Calculated properties

| formula | space group | method | remark | total spin moment [μB per formula unit] |
|---|---|---|---|---|
| tetragonal InAgS2 | - | r2SCANh | - | 0.00 |
| MgZnS2 | Pmn21 | r2SCAN+rVV10 | - | 0.00 |
| Cd2LaKS4 | R-3m | r2SCAN+rVV10 | - | 0.00 |
| K2CaSe2 | P-3m1 | r2SCAN+rVV10 | - | 0.00 |
| IrRbCsClBr5 | Imm2 | r2SCAN | another spin order may be lower | 1.00 |
| W2FeYO8 | P-1 | r2SCAN+U | - | 0.00 |
| MoMg3N4 | P1 | r2SCAN | - | 0.00 |
| Zr4GeC2 | Cmcm | r2SCAN | - | 0.00 |
| CdInSbTe | R3m | HSE06+D3 | - | 0.00 |
| Rh5FeNb2 | Pbam | r2SCAN | - | 0.00 |
| ScAl7N8 | Cm | r2SCAN | - | 0.00 |
| HfGeMoO6 | P4_2nm | r2SCAN+U | - | 0.00 |
| Ba2HgTe | Fm-3m | PBEsol | - | 0.00 |
| NiGeF4 | C2/c | PBE0 | another spin order may be lower | 2.00 |
| Rb5Hg2F12 | C2/m | r2SCAN | - | 3.00 |
| L12-ordered Fe3Pt | - | PW91 | - | 7.96 |